Simulation summary

Compound; Symmetry; Method; Volume of the conventional unit cell [Å³]; Number of atoms in the cell; Volume per atom [Å³]
Ge₂Si; I4̄m2, tetragonal; PBEsol; 260.8; 12; 21.73